DFT results

EuBi2O4Br [P4/mmm] was studied in r2SCAN and HSE06, where its static k value equals 24.

zinc-blende CdTe [F-43m] was studied in RPBE, where its static k value equals 13. As measured, it has a static permittivity of 10.2 (zincblende, 300 K).

Within r²SCAN, perovskite CdCsF3 is found to have a static k value of 8.

tetragonal LiBSe2 [I-42d, no. 122] was studied in r²SCAN, where its static k value equals 8.

Within r²SCAN, orthorhombic HgMg3S4 [Pmn2_1, no. 31] is found to have a static k value of 8.

Within r²SCAN, tetragonal AlZnBO4 [I-4, no. 82] (-0.8% biaxial strain parallel to (001)) is found to have a static k value of 7.

Within r2SCAN+rVV10 and HSE06, tetragonal GdOBr [P4/nmm, no. 129] is found to have a static k value of 12.

Within r²SCAN, tetragonal Au2BaF8 [I-4, no. 82] is found to have a static k value of 6.

Within LDA, cubic RhLiAgNaH6 [F-43m, no. 216] is found to have a static k value of 13.

Within r²SCAN, orthorhombic Ho2SiO4S [Pbcm, no. 57] is found to have a static k value of 16.

rhombohedral ScNi2SbO6 [R3, no. 146] was studied in PBEsol+U, where its static k value equals 13.

orthorhombic MgRb2CsBr5 [Immm, no. 71] (-1.5% biaxial strain parallel to (100)) was studied in r2SCAN+D3(BJ), where its static k value equals 6.

Within r²SCAN, La3AgGeS7 [P63] is found to have a static k value of 16.

BaCuB2O5 [C2] was studied in B3LYP, where its static k value equals 8. In the lab, it shows a static permittivity of 7.3 (ceramic, microwave frequency).

Within r2SCAN and r2SCAN+rVV10, orthorhombic CdHgAsBr [Pmma, no. 51] is found to have a static k value of 10.

Mg3BeAl8O16 [P63mc] was studied in r²SCAN, where its static k value equals 8.

monoclinic MnBa2H7 [Cm, no. 8] was studied in r²SCAN, where its static k value equals 12.